crystal	space group	method	electronic density of states near the Fermi level (within about 0.2 eV) [states/eV per atom]
strontium titanium iridium oxide Sr2TiIrO6	C2/m	r²SCAN+D3(BJ)	0.438